Simulation summary

Formula & Symmetry & System & Theory & Remark & Result \\
\hline
Pd$_2$GdSi$_2$ & I4/mmm & - & r2SCAN & - & L* 77; yellowness (b*) 14; C* 14 \\
InCdAsS & R3m & Y$_{\mathrm{Cd}}$ & HSE06 & - & trap level E$_t$ − E$_v$ (+1/0) 0.91 eV; trap depth E$_c$ − E$_t$ (+1/0) 0.00 eV \\
HgCd$_3$S$_2$Se$_2$ & R3m & +3.38% shear deformation between [0001] and [11-20] & Stillinger-Weber (force field) & - & lowest zone-center optical phonon frequency (negative if imaginary) 43.55 cm-1 \\
In$_2$Zr$_6$N & P4/mmm & uniaxial strain ε = +1% along [110] & PBEsol & - & cell volume per atom 19.5 Å³ per atom \\
Fe$_2$Tl$_3$Br$_8$ & P1 & - & r2SCAN+U+rVV10 & - & electron DOS effective mass 22 mₑ; N$_c$ at 300 K 2.6e+21 cm⁻³; energy of the next same-spin conduction band above the lowest conduction band 0.01 eV; effective hole mass 8.4 mₑ; density of states effective mass of holes 7.0 mₑ; hole effective density of states (Nv) at 300 K 4.6e+20 cm⁻³ \\
Ge$_3$N$_4$ & I4$_1$/amd & Nb$_{\mathrm{Ge}}$ (4-fold site), sublattice concentration 1/12 & PBEsol+DMFT & - & maximum long-time d-shell magnetic moment in the paramagnetic phase 0.526 μB; largest equal-time local magnetic moment of any d shell 1.585 μB \\
Ga$_4$Sb$_3$As & P-43m & at a temperature of 300 K & r2SCAN+rVV10 & - & third-order force as a percentage of the second-order force for classical thermal displacements 17; 100 × τ$_{4ph}$⁻¹/τ$_{total}$⁻¹ for heat-carrying modes 14; percentage of lattice thermal conductivity from wave-like tunnelling 1 \\
Zr4MnZn3 & P4/mmm & - & r2SCAN & - & interband contribution to ε$_2$ at 0.5 eV 46; interband contribution to ε$_2$ at 0.75 eV 42; interband contribution to ε$_2$ at 1 eV 38; interband contribution to ε$_2$ at 1.25 eV 28; interband contribution to ε$_2$ at 1.5 eV 22; interband contribution to ε$_2$ at 2 eV 21 \\
Pt$_5$Ni$_4$W & P4/mmm & - & r2SCAN & - & normalized volume derivative of the magnetic moment, (V/M)(dM/dV) 1.18; bulk modulus 241 GPa \\
Ir$_2$SnO$_7$ & P2$_1$/c & - & r2SCAN+rVV10 & - & enthalpy of formation -1.10 eV atom⁻¹ \\
Sc9Al3N2 & P-3m1 & - & r2SCAN & the magnetic order is undecided & maximum local moment m$_{max}$ 0.11 μB; μ_0M_s 0.08 T; abs(P(E$_F$)) 37 %; energy of the lowest non-ferromagnetic order relative to the ferromagnetic state 4 meV per magnetic atom \\
Cd4Te3S & Pmn21 & (010) surface, ending in Cd over Te, from the bulk band edges & HSE06 & - & surface electron affinity 4.27 eV \\